## orthorhombic Au2O7Se2 (Pba2, no. 32), at T = 300 K
r2SCAN+rVV10 results
a-axis phonon thermal conductivity κph: 4.5 W m⁻¹ K⁻¹
phonon thermal conductivity along b: 3.8 W m⁻¹ K⁻¹
c-axis lattice thermal conductivity: 1.3 W m⁻¹ K⁻¹

## orthorhombic O2Zr (Pnma, no. 62), at T = 600 K
r2SCAN meta-GGA results
a-axis phonon thermal conductivity κph: 5.8 W m⁻¹ K⁻¹
phonon thermal conductivity along b: 8.2 W m⁻¹ K⁻¹
c-axis lattice thermal conductivity: 7.7 W m⁻¹ K⁻¹

## Sr3YbRhO6 (R-3c), at 300 K
r2SCAN meta-GGA results
a-axis phonon thermal conductivity κph: 4.2 W m⁻¹ K⁻¹
phonon thermal conductivity along b: 4.2 W m⁻¹ K⁻¹
c-axis lattice thermal conductivity: 7.4 W m⁻¹ K⁻¹

## triclinic Ag2F5 (P-1, no. 2), at T = 300 K
r2SCAN meta-GGA results
a-axis phonon thermal conductivity κph: 0.89 W m⁻¹ K⁻¹
phonon thermal conductivity along b: 1.2 W m⁻¹ K⁻¹
c-axis lattice thermal conductivity: 1.3 W m⁻¹ K⁻¹

## rhombohedral Cl18K2MnNb6 (R-3, no. 148), at T = 300 K
r2SCAN+U results
lattice component of thermal conductivity (κl): 0.62 W m⁻¹ K⁻¹
κ_lat without phonon-isotope scattering: 0.63 W m⁻¹ K⁻¹
κph with boundary scattering for 100 nm grains: 0.53 W m⁻¹ K⁻¹
phononic thermal diffusivity: 0.37 mm²/s
heat capacity at constant volume (Cv): 1.66 MJ/(m³ K)
heat-capacity-weighted anharmonic phonon linewidth as a percentage of frequency: 5.2

## orthorhombic O3PbRb2 (Cmc21, no. 36), at T = 300 K
r2SCAN meta-GGA results
lattice component of thermal conductivity (κl): 1.2 W m⁻¹ K⁻¹
κ_lat without phonon-isotope scattering: 1.2 W m⁻¹ K⁻¹
κph with boundary scattering for 100 nm grains: 1.0 W m⁻¹ K⁻¹
phononic thermal diffusivity: 0.64 mm²/s
heat capacity at constant volume (Cv): 1.80 MJ/(m³ K)
heat-capacity-weighted anharmonic phonon linewidth as a percentage of frequency: 7.0

## monoclinic B2S6Sr3 (C2/c, no. 15), at T = 600 K
r2SCAN meta-GGA results
lattice component of thermal conductivity (κl): 0.91 W m⁻¹ K⁻¹
κ_lat without phonon-isotope scattering: 0.92 W m⁻¹ K⁻¹
κph with boundary scattering for 100 nm grains: 0.82 W m⁻¹ K⁻¹
phononic thermal diffusivity: 0.55 mm²/s
heat capacity at constant volume (Cv): 1.67 MJ/(m³ K)
heat-capacity-weighted anharmonic phonon linewidth as a percentage of frequency: 5.5

## monoclinic Ba2O8Si3 (P21, no. 4), at T = 300 K
r2SCAN meta-GGA results
a-axis phonon thermal conductivity κph: 1.2 W m⁻¹ K⁻¹
phonon thermal conductivity along b: 2.1 W m⁻¹ K⁻¹
c-axis lattice thermal conductivity: 1.4 W m⁻¹ K⁻¹

## hexagonal BMg2N3Zn (P63/mmc, no. 194), at T = 600 K
r2SCAN meta-GGA results
lattice component of thermal conductivity (κl): 14 W m⁻¹ K⁻¹
κ_lat without phonon-isotope scattering: 15 W m⁻¹ K⁻¹
κph with boundary scattering for 100 nm grains: 10 W m⁻¹ K⁻¹
phononic thermal diffusivity: 4.6 mm²/s
heat capacity at constant volume (Cv): 3.01 MJ/(m³ K)
heat-capacity-weighted anharmonic phonon linewidth as a percentage of frequency: 1.6

## tetragonal AgCd2InS4 (I-42m, no. 121), at T = 300 K
r2SCAN+rVV10 results
lattice component of thermal conductivity (κl): 1.8 W m⁻¹ K⁻¹
κ_lat without phonon-isotope scattering: 1.8 W m⁻¹ K⁻¹
κph with boundary scattering for 100 nm grains: 1.3 W m⁻¹ K⁻¹
phononic thermal diffusivity: 1.2 mm²/s
heat capacity at constant volume (Cv): 1.56 MJ/(m³ K)
heat-capacity-weighted anharmonic phonon linewidth as a percentage of frequency: 2.2

## åkermanite-type Ba2CoGe2O7, at T = 300 K
r2SCAN+U results
lattice component of thermal conductivity (κl): 2.1 W m⁻¹ K⁻¹
κ_lat without phonon-isotope scattering: 2.2 W m⁻¹ K⁻¹
κph with boundary scattering for 100 nm grains: 1.5 W m⁻¹ K⁻¹
phononic thermal diffusivity: 1.1 mm²/s
heat capacity at constant volume (Cv): 1.99 MJ/(m³ K)
heat-capacity-weighted anharmonic phonon linewidth as a percentage of frequency: 3.2

## hexagonal-diamond Ge, at T = 300 K
r2SCAN meta-GGA results
lattice component of thermal conductivity (κl): 50 W m⁻¹ K⁻¹
κ_lat without phonon-isotope scattering: 57 W m⁻¹ K⁻¹
κph with boundary scattering for 100 nm grains: 18 W m⁻¹ K⁻¹
phononic thermal diffusivity: 30 mm²/s
heat capacity at constant volume (Cv): 1.68 MJ/(m³ K)
heat-capacity-weighted anharmonic phonon linewidth as a percentage of frequency: 0.44
experiment: Ge (diamond, Fd-3m): thermal conductivity 58.6 W/(m K)

## triclinic BaFe2O14P4 (P-1, no. 2), at T = 300 K
r2SCAN+U results
a-axis phonon thermal conductivity κph: 3.2 W m⁻¹ K⁻¹
phonon thermal conductivity along b: 3.0 W m⁻¹ K⁻¹
c-axis lattice thermal conductivity: 3.1 W m⁻¹ K⁻¹

## orthorhombic AuBaNSr (Cmcm, no. 63), at T = 300 K
r2SCAN+rVV10 results
lattice component of thermal conductivity (κl): 1.1 W m⁻¹ K⁻¹
κ_lat without phonon-isotope scattering: 1.1 W m⁻¹ K⁻¹
κph with boundary scattering for 100 nm grains: 0.93 W m⁻¹ K⁻¹
phononic thermal diffusivity: 0.67 mm²/s
heat capacity at constant volume (Cv): 1.57 MJ/(m³ K)
heat-capacity-weighted anharmonic phonon linewidth as a percentage of frequency: 5.2

## monoclinic GdO2 (C2/m, no. 12), at T = 600 K
r2SCAN meta-GGA results
lattice component of thermal conductivity (κl): 5.7 W m⁻¹ K⁻¹
κ_lat without phonon-isotope scattering: 5.7 W m⁻¹ K⁻¹
κph with boundary scattering for 100 nm grains: 4.1 W m⁻¹ K⁻¹
phononic thermal diffusivity: 1.9 mm²/s
heat capacity at constant volume (Cv): 2.90 MJ/(m³ K)
heat-capacity-weighted anharmonic phonon linewidth as a percentage of frequency: 4.3

## monoclinic Mg2O8Sn3 (C2/m, no. 12), at T = 600 K
r2SCAN meta-GGA results
a-axis phonon thermal conductivity κph: 4.0 W m⁻¹ K⁻¹
phonon thermal conductivity along b: 5.9 W m⁻¹ K⁻¹
c-axis lattice thermal conductivity: 7.8 W m⁻¹ K⁻¹

## PbFCl-type FNdS, at T = 300 K
r2SCAN meta-GGA results
a-axis phonon thermal conductivity κph: 5.9 W m⁻¹ K⁻¹
phonon thermal conductivity along b: 5.9 W m⁻¹ K⁻¹
c-axis lattice thermal conductivity: 5.0 W m⁻¹ K⁻¹

## tetragonal NaRbS (P4/nmm, no. 129), at T = 300 K
r2SCAN+rVV10 results
a-axis phonon thermal conductivity κph: 2.2 W m⁻¹ K⁻¹
phonon thermal conductivity along b: 2.2 W m⁻¹ K⁻¹
c-axis lattice thermal conductivity: 1.6 W m⁻¹ K⁻¹

## orthorhombic FeO5Sr2Y (Cmc21, no. 36), at T = 600 K
r2SCAN+U results
a-axis phonon thermal conductivity κph: 3.0 W m⁻¹ K⁻¹
phonon thermal conductivity along b: 1.8 W m⁻¹ K⁻¹
c-axis lattice thermal conductivity: 1.4 W m⁻¹ K⁻¹

## triclinic O7P2Sn (P-1, no. 2), at T = 300 K
r2SCAN meta-GGA results
lattice component of thermal conductivity (κl): 3.7 W m⁻¹ K⁻¹
κ_lat without phonon-isotope scattering: 3.8 W m⁻¹ K⁻¹
κph with boundary scattering for 100 nm grains: 3.0 W m⁻¹ K⁻¹
phononic thermal diffusivity: 2.0 mm²/s
heat capacity at constant volume (Cv): 1.92 MJ/(m³ K)
heat-capacity-weighted anharmonic phonon linewidth as a percentage of frequency: 2.4

## tetragonal MnSnSr (P4/nmm, no. 129), at T = 300 K
r2SCAN meta-GGA results
lattice component of thermal conductivity (κl): 4.0 W m⁻¹ K⁻¹
κ_lat without phonon-isotope scattering: 4.1 W m⁻¹ K⁻¹
κph with boundary scattering for 100 nm grains: 2.8 W m⁻¹ K⁻¹
phononic thermal diffusivity: 2.8 mm²/s
heat capacity at constant volume (Cv): 1.43 MJ/(m³ K)
heat-capacity-weighted anharmonic phonon linewidth as a percentage of frequency: 0.93

## double perovskite Ca2CrO6Sb, at T = 600 K
r2SCAN+U results
a-axis phonon thermal conductivity κph: 4.0 W m⁻¹ K⁻¹
phonon thermal conductivity along b: 3.9 W m⁻¹ K⁻¹
c-axis lattice thermal conductivity: 4.1 W m⁻¹ K⁻¹

## tetragonal BaPt2S3 (P41212, no. 92), at T = 600 K
r2SCAN meta-GGA results
a-axis phonon thermal conductivity κph: 0.91 W m⁻¹ K⁻¹
phonon thermal conductivity along b: 0.91 W m⁻¹ K⁻¹
c-axis lattice thermal conductivity: 0.76 W m⁻¹ K⁻¹

## trigonal GaS3Si (P-31m, no. 162), at T = 300 K
r2SCAN+rVV10 results
a-axis phonon thermal conductivity κph: 4.4 W m⁻¹ K⁻¹
phonon thermal conductivity along b: 4.4 W m⁻¹ K⁻¹
c-axis lattice thermal conductivity: 1.7 W m⁻¹ K⁻¹

## triclinic Co2CuO8P2 (P-1, no. 2), at T = 600 K
r2SCAN+U results
a-axis phonon thermal conductivity κph: 5.2 W m⁻¹ K⁻¹
phonon thermal conductivity along b: 4.7 W m⁻¹ K⁻¹
c-axis lattice thermal conductivity: 4.0 W m⁻¹ K⁻¹

## monoclinic Ca2O7Ta2 (C2/m, no. 12), at T = 300 K
r2SCAN meta-GGA results
lattice component of thermal conductivity (κl): 5.0 W m⁻¹ K⁻¹
κ_lat without phonon-isotope scattering: 5.0 W m⁻¹ K⁻¹
κph with boundary scattering for 100 nm grains: 3.4 W m⁻¹ K⁻¹
phononic thermal diffusivity: 2.5 mm²/s
heat capacity at constant volume (Cv): 1.99 MJ/(m³ K)
heat-capacity-weighted anharmonic phonon linewidth as a percentage of frequency: 2.5

## rhombohedral F15Hf3In (R-3c, no. 167), at T = 600 K
r2SCAN meta-GGA results
a-axis phonon thermal conductivity κph: 1.6 W m⁻¹ K⁻¹
phonon thermal conductivity along b: 1.6 W m⁻¹ K⁻¹
c-axis lattice thermal conductivity: 2.1 W m⁻¹ K⁻¹

## trigonal GeSe2Zn (P3m1, no. 156), at T = 300 K
r2SCAN+rVV10 results
a-axis phonon thermal conductivity κph: 4.2 W m⁻¹ K⁻¹
phonon thermal conductivity along b: 4.2 W m⁻¹ K⁻¹
c-axis lattice thermal conductivity: 2.5 W m⁻¹ K⁻¹

## BaFe2O4 (Cmc21), at 300 K
r2SCAN+U results
a-axis phonon thermal conductivity κph: 2.2 W m⁻¹ K⁻¹
phonon thermal conductivity along b: 2.1 W m⁻¹ K⁻¹
c-axis lattice thermal conductivity: 2.5 W m⁻¹ K⁻¹

## tetragonal CaFPZn (P4/nmm, no. 129), at T = 300 K
r2SCAN meta-GGA results
lattice component of thermal conductivity (κl): 5.0 W m⁻¹ K⁻¹
κ_lat without phonon-isotope scattering: 5.0 W m⁻¹ K⁻¹
κph with boundary scattering for 100 nm grains: 3.6 W m⁻¹ K⁻¹
phononic thermal diffusivity: 2.2 mm²/s
heat capacity at constant volume (Cv): 2.30 MJ/(m³ K)
heat-capacity-weighted anharmonic phonon linewidth as a percentage of frequency: 2.1

## SrGaAlTe4 (P4/nbm), at 600 K
r2SCAN+rVV10 results
a-axis phonon thermal conductivity κph: 0.76 W m⁻¹ K⁻¹
phonon thermal conductivity along b: 0.76 W m⁻¹ K⁻¹
c-axis lattice thermal conductivity: 1.3 W m⁻¹ K⁻¹

## monoclinic GaNbO4 (C2/m, no. 12), at T = 600 K
r2SCAN meta-GGA results
lattice component of thermal conductivity (κl): 4.7 W m⁻¹ K⁻¹
κ_lat without phonon-isotope scattering: 4.7 W m⁻¹ K⁻¹
κph with boundary scattering for 100 nm grains: 3.5 W m⁻¹ K⁻¹
phononic thermal diffusivity: 1.6 mm²/s
heat capacity at constant volume (Cv): 3.04 MJ/(m³ K)
heat-capacity-weighted anharmonic phonon linewidth as a percentage of frequency: 5.2